Computed values

monolayer GaS on HfTe2 | r2SCAN+rVV10 with HSE06 band edges (remark: this method failed a lab check: a barrier's change between two contacts, against spectra) | n-type barrier height 1.27 eV | p-type barrier height 2.01 eV
rhombohedral LuNaS2 (R-3m), Zr dopant on a Lu site (ZrLu) | r2SCAN with HSE06 band edges (remark: further charges may be stable) | no. of unpaired electrons for defect charge +1 0.00 | no. of unpaired electrons for defect charge 0 1